Simulation summary

r2SCAN, harmonic predicts that monoclinic CNbTi3 in C2/m, monoclinic has an ω_max (r2SCAN) of 641 1/cm, a r2SCAN minimum phonon frequency ω_min over cell-doubling modes (< 0 if imaginary) of 72 1/cm, a r2SCAN first phonon gap ω_top/ω_bottom (no gap = 1) of 1.03 and a harmonic ρc_v(298 K) from r2SCAN of 2.352 MJ/(m³·K).